Crystal; Space group; Case; Functional; Remark; Minimum stable charge [e]
cubic BN; No. 216; substitutional Be on the B site adjacent to a B vacancy; DFT-HSE06; "Be_B–v_B(-4) may not be converged; Be_B–v_B can rearrange into a lower defect; shallow levels aren't counted"; -4